Computed values

Q: What does PBEsol give for AlCZr3 in No. 221?
A: The formation energy from the elements is -0.59 eV atom⁻¹.

Q: What does r²SCAN+rVV10 give for C7H6N6O2 in No. 2?
A: The formation energy from the elements is 0.01 eV atom⁻¹.

Q: What does rev-vdW-DF2 give for HfS6TaV in No. 146?
A: The formation energy from the elements is -1.28 eV atom⁻¹.

Q: What does r²SCAN+rVV10 give for K4CrNp3S8 in R-3m?
A: The formation energy from the elements is -1.73 eV atom⁻¹.